At the MACE-MPA-0 (machine-learned potential) level, Sr2CoTcO6 (space group I4/m) (remark: not the ground state) shows a unit cell volume (20 atoms) of 254.1 Å³.
According to GGA-PBE, PbSnSSe (space group P4/mmm) has a unit cell volume of 110.5 Å³ and a number of atoms in the cell of 4.
According to HSE, CoSn8 (space group P-62m) has a unit cell volume of 224.1 Å³ and a number of atoms in the cell of 9.
At the r²SCAN level, PdPt7 (space group Fm-3m) shows a unit cell volume (Z = 4) of 486.7 Å³ and a volume per atom of 15.21 Å³.
According to r²SCAN, As4Mg3Ni7 (space group C2/m) has a unit cell volume of 384.2 Å³ and a number of atoms in the cell of 28.
At the r²SCAN level, FeMoS4W2 (space group P-1) shows a unit cell volume of 272.6 Å³, a number of formula units Z of 2 and a volume per atom of 17.04 Å³.
At the r²SCAN+rVV10 level, Co2Cr2Nb3V (space group I4mm) (remark: doubtful: a missing or small moment may come from starting with too little spin, or none) shows a unit cell volume (Z = 2) of 218.4 Å³.
According to r²SCAN, CaNi3Mn4O8 (space group R-3m) has a unit cell volume (hexagonal axes) of 498.2 Å³ and a number of formula units Z of 3.
According to r²SCAN, ordered SrMg0.5Cd1.5SbBi (space group Cm) has a unit cell volume (20 atoms) of 630.7 Å³.
According to GGA-PBEsol, ordered Mg0.25Zn0.75S (space group R3m) has a unit cell volume (hexagonal axes, 24 atoms) of 480.0 Å³.
At the MACE-MPA-0 (machine-learned potential) level, CeCoSi (space group P4/nmm) shows a unit cell volume (Z = 2) of 109.7 Å³.
According to r²SCAN, BeCsO4P (space group Pnma) has a unit cell volume of 397.6 Å³ and a number of atoms in the cell of 28.